First-principles data

Within DFT (LDA), rhombohedral As₂FeAlS₆ [R3m, no. 160] (remark: another spin order may be lower) is found to have a total magnetization of 2.39 μB per formula unit. tetragonal FeNi₆Zn [P4/mmm, no. 123] was studied in DFT-PBEsol, where its total magnetic moment per formula unit equals 5.51 μB. orthorhombic Ca₄Mn₃Zn [Pmm2, no. 25] was studied in DFT (r2SCAN) (remark: another spin order may be lower), where its magnetic moment equals 11.80 μB per formula unit. NaY2Mg2AsS4 [C2/m] was studied in DFT (r2SCAN), where its magnetic moment equals 0.00 μB/formula unit. tetragonal Fe₉Sn [P4/mmm, no. 123] was studied in DFT (r2SCAN) (remark: the magnetic order is undecided), where its magnetic moment equals 24.21 μB/formula unit. SnIr2Te2S [P21/c] was studied in r2SCAN+rVV10, where its total spin moment equals 0.00 μB per formula unit. Within DFT (r2SCAN), rhombohedral Eu₂NBr [R3̄m, no. 166] (remark: the magnetic order is undecided) is found to have a net magnetic moment of 14.0 μB per formula unit. hexagonal SrGa₂N₂ [P6₃/mmc, no. 194] was studied in DFT (r2SCAN), where its net moment equals 0.00 μB/formula unit. monoclinic RbAuO(O₂) [C2/c, no. 15] was studied in DFT (r2SCAN), where its total spin moment per formula unit equals 0.00 μB. Within PBE+U, rhombohedral Co₇SnO₁₂ [R3̄, no. 148] (remark: another spin order may be lower) is found to have a total magnetic moment per formula unit of 5.14 μB. tetragonal BiAsO₄ (bismuth arsenate) [I4₁/a, no. 88] was studied in r2SCAN+rVV10, where its net moment equals 0.00 μB/formula unit. trigonal LiY₃Zn₂ [P3̄m1, no. 164] was studied in DFT (r2SCAN), where its magnetic moment equals 0.00 μB per formula unit.